Simulation summary

Crystal	Space group	Case	Theory	Remark	Highest Γ-point phonon frequency [cm⁻¹]
Na2TeO4	P2/c	-	r2SCAN	without LO-TO splitting	754
TaNbP2	P4/mmm	-	PBEsol	without LO-TO splitting	358
PdCuSnSb	P3m1	-	PET-MAD-S 1.6 (machine-learned potential)	without LO-TO splitting	219
In2PAs	P-4m2	+3.6% shear strain between [110] and [001]	PBEsol	without LO-TO splitting	300
L12 Ni3Sn	Pm-3m	-	PBEsol	without LO-TO splitting	262
HfZr2N3	P-3m1	-	SevenNet-0 (machine-learned potential)	without LO-TO splitting	489
Be2ScN2Cl	P-6m2	-	SevenNet-l3i5+D3(BJ) (machine-learned potential)	without LO-TO splitting	781
IrCuAl2	P4/mmm	-	PET-OMat-S (machine-learned potential)	without LO-TO splitting	330